## B4GeO7 (Pmn21)
r2SCAN shifted to the HSE06 gap results
static index of refraction (electronic only): 1.85
electronic contribution to the dielectric constant: 3.41
real refractive index (589 nm): 1.87
static electronic birefringence: 0.039
birefringence at a wavelength of 589 nm: 0.044
Abbe's number: 50

## DyPSSe3 (P-1), sulfur vacancy (V_S)
DD-RSH-CAM results
remark: further charges may be stable; 4f levels left out
(+/0) level relative to the valence band maximum: 0.94 eV
(+/0) level's depth below the conduction band minimum: 1.61 eV

## CdLaPd2 (R-3m)
PBEsol results
computed band gap: 0.00 eV

## Gd3Si5/CdZnTe2(001)
r2SCAN with HSE06 band edges results
remark: this method failed a lab check: a barrier's change between two contacts on one III–V crystal; this method failed a lab check: a barrier's change between two nitrides or other such compounds on Si or Ge; 4f levels left out
n-type Schottky barrier: 0.60 eV
p-type Schottky barrier: 0.88 eV

## NaAgCa2Br6 (R3)
r2SCAN+rVV10 shifted to the HSE06 gap results
E_onset (direct absorption, α = 1/μm): 5.35 eV
computed excess of the optical onset over the energy gap: 0.71 eV
E_onset (direct absorption, α = 10/μm): 5.94 eV
coefficient of direct absorption for 589 nm light: 0.00 per μm
photovoltaic efficiency limit of a 0.5 μm film from direct optical transitions: 0.0 %

## Ba2SrAs2 (P-3m1)
PET-MAD-S 1.6 (machine-learned potential) results
minimum optical phonon frequency ω_min at the Γ point (imaginary modes negative): 71.89 cm-1

## B2BiO6Sc (10-14) surface (R-3)
r2SCAN results
surface formation energy: 0.63 J/m²

## CrMgO3 (P-1)
r2SCAN+U results
energy above the hull (EAH): 68 meV per atom
density ρ: 4.21 g/cm³